Calculations on SrTa6O16 (space group Cm) (gap: own, wavelength: 589, thickness: 500) with r2SCAN with independent particles and r2SCANh's gap, at 589 nm yield a refractive index at 589 nm (for photon energies below the direct gap) of 2.20 and a birefringence at 589 nm (if below the direct band gap) of 0.235.